{"formula": "Nb₂V₂Mo₃", "sg": "C2/m, no. 12", "xc": "DFT (r2SCAN)", "volume of the conventional unit cell (14 atoms) [Å³]": 217.8}